Computed values

Within SevenNet-l3i5 (machine-learned potential), hexagonal Ba₂Cl₂PTl (P6̄m2) is found to have a conventional cell volume (Z = 1) of 220.9 Å³ and a volume per atom of 36.81 Å³.
Within AM05, rhombohedral CSiSnTi (R3m) is found to have a volume of the unit cell (hexagonal axes) of 207.2 Å³ and a number of formula units Z of 3.
Within r²SCAN, rhombohedral AlGaLi₂O₄ (R3m) is found to have a unit cell volume (hexagonal axes) of 204.0 Å³ and a number of atoms in the cell of 24.
Within GGA-PBEsol, monoclinic BiNiSn₆ (C2/m) is found to have a unit cell volume of 902.4 Å³ and a number of formula units Z of 4.
Within r2SCAN+D4, BaAl2O4 (Ama2) is found to have a unit cell volume (28 atoms) of 412.1 Å³.
Within r²SCAN, KMoO2N (P4mm) is found to have a unit-cell volume of 73.55 Å³ and a number of atoms in the cell of 5.
Within GGA-PBEsol, W3SeO12 (P4) is found to have a cell volume of 202.3 Å³, a number of formula units Z of 1 and a volume per atom of 12.64 Å³.
Within r2SCAN+U, orthorhombic NpO₈P₂Sr (Cmce) is found to have a volume of the conventional unit cell of 1257 Å³, a number of atoms in the cell of 96 and a volume per atom of 13.09 Å³.
Within r²SCAN, monoclinic gold monoselenide (C2/m) is found to have a unit-cell volume of 198.9 Å³ and a number of formula units Z of 4.
monoclinic AsPd₈Rh (C2/m) was studied in GGA-PBE, where its volume of the unit cell equals 612.0 Å³ and its number of formula units Z equals 4.
Within LDA, monoclinic C₄GePb₅ (Cm) is found to have a volume of the conventional unit cell of 381.7 Å³ and a number of atoms in the cell of 20.
Within r2SCAN+U, orthorhombic AgCu₃O₂ (Ibam) is found to have a volume of the unit cell (Z = 4) of 337.9 Å³.